With PET-OMat-S (machine-learned potential), we obtain for ZnY3Mg3Si2 [#189] a unit cell volume of 195.0 Å³ and a number of formula units Z of 1. Calculations on WZnLi4N4 [#59] with r²SCAN yield a unit-cell volume of 216.4 Å³ and a number of atoms in the cell of 20. With PET-MAD-S 1.6 (machine-learned potential), we obtain for MgZn4S4Se [R3m] a unit-cell volume (hexagonal axes) of 624.3 Å³ and a number of formula units Z of 3. With r²SCAN, we obtain for Ta3MoC4 [Pm-3m] a volume of the unit cell (8 atoms) of 87.44 Å³. Calculations on Sn2Ni3Ag3 [#160] with PBEsol yield a volume of the unit cell (hexagonal axes) of 368.1 Å³ and a number of formula units Z of 3. Calculations on CoFe5Mn2 [#160] with MEAM (force field) yield a unit cell volume (hexagonal axes) of 283.5 Å³, a number of atoms in the cell of 24 and a volume per atom of 11.81 Å³. Calculations on CoKCsH3 [#12] with r²SCAN yield a unit cell volume of 695.8 Å³, a number of atoms in the cell of 24 and a volume per atom of 28.99 Å³. With PBE+U, we obtain for V2Ga2O7 [#227] a volume of the conventional unit cell (88 atoms) of 909.9 Å³. With MACE-MPA-0 (machine-learned potential), we obtain for ZnHg3STe3 [#160] a unit cell volume (hexagonal axes, 24 atoms) of 786.6 Å³. With PBEsol, we obtain for Ga2In3As3Sb2 [#44] a unit cell volume of 567.0 Å³ and a number of formula units Z of 2. With PBEsol, we obtain for TaWNb2P4 [Amm2] a cell volume V of 243.2 Å³, a number of atoms in the cell of 16 and a volume per atom of 15.20 Å³. Calculations on Cd5PbSe6 [#146] with PBEsol yield a unit cell volume (hexagonal axes, 36 atoms) of 1065 Å³. Calculations on Al2Ga2InP5 [#6] with GFN1-xTB (tight binding) yield a volume of the conventional unit cell of 454.0 Å³, a number of formula units Z of 2 and a volume per atom of 22.70 Å³. Calculations on Ti2ZnMgO6 [#148] with r²SCAN yield a unit cell volume (hexagonal axes) of 616.2 Å³, a number of formula units Z of 6 and a volume per atom of 10.27 Å³. Calculations on PdNiAlBi [Pmn21] with PBE yield a unit cell volume (Z = 2) of 140.2 Å³. With PBEsol, we obtain for Rb2LiOCl [P4/mmm] a unit cell volume of 117.3 Å³, a number of atoms in the cell of 5 and a volume per atom of 23.46 Å³. With rev-vdW-DF2, we obtain for Cd4ZnS5 [I-4m2] a cell volume of 490.8 Å³ and a number of formula units Z of 2. Calculations on γ-AlLiO2 with PET-MAD-S 1.6 (machine-learned potential) yield a conventional cell volume (16 atoms) of 166.2 Å³. Calculations on GaAlTe2 [#8] with HSE06+D3 yield a unit cell volume of 752.1 Å³ and a number of atoms in the cell of 24. Calculations on Ba2SiMnS6 [#164] with PBEsol yield a volume of the unit cell of 214.0 Å³ and a number of formula units Z of 1. Calculations on InAgAu [#216] with PBEsol yield a volume of the unit cell (12 atoms) of 258.2 Å³. Calculations on TiZrSrBaO6 [#216] with PBE+U yield a unit-cell volume (40 atoms) of 553.0 Å³. Calculations on Sn2Au3AgPd6 [#8] with PBEsol yield a unit cell volume (Z = 2) of 387.6 Å³. With r²SCAN, we obtain for Al2Mo5C2N [#166] a conventional cell volume (hexagonal axes) of 380.0 Å³ and a number of atoms in the cell of 30. Calculations on SnMgNa2SSe3 [#8] with HSE06 yield a unit cell volume (Z = 2) of 462.4 Å³. Calculations on SrBrCl [#62] with r2SCAN+rVV10 yield a unit cell volume of 324.6 Å³ and a number of atoms in the cell of 12. With PBEsol, we obtain for GeSi2 [#164] a cell volume (6 atoms) of 125.0 Å³. With PBEsol, we obtain for rock-salt HfC [#225] a unit cell volume of 98.51 Å³ and a number of atoms in the cell of 8. With PBE, we obtain for MoWN2 [#9] a volume of the unit cell of 327.0 Å³ and a number of formula units Z of 8. With PET-OMAD-S+D3(BJ) (machine-learned potential), we obtain for ZnMgTe2 [#31] a unit cell volume (8 atoms) of 235.3 Å³ and a volume per atom of 29.41 Å³. With PBE, we obtain for Fe4VSc [#164] a unit-cell volume of 155.3 Å³ and a number of formula units Z of 2. With PBEsol, we obtain for SnNa2Cl6 [#162] a unit cell volume (Z = 1) of 226.5 Å³.